formula; symmetry; method; result
Rh2PdSn; P4/mmm, No. 123; r2SCAN meta-GGA; "mean Bader charge (Rh) -0.31 e; mean Bader charge (Pd) -0.27 e; mean Bader charge (Sn) 0.89 e"
Sr2Ir3Sb4; Fmmm, No. 69; r2SCAN meta-GGA; "mean Bader charge (Sr) 1.42 e; mean Bader charge (Ir) -0.90 e; mean Bader charge (Sb) -0.04 e"